1. BSF (Amm2), neutral interstitial Li, 24-atom supercell, referenced to the pure elements: HSE06+D3(BJ) (remark: doubtful: it includes the strain energy of another functional's geometry) formation energy -0.3 eV